Computed values

Compound, Symmetry, Case, Method, Remark, ΔH_f (E_F = E_VBM + E_g/2) [eV]
ZnAlPSe, "R3m, #160", "Li on the Zn site (Li(Zn)), optimal growth conditions for forming the defect", r2SCAN with HSE06 band edges, further charges may be stable, 0.49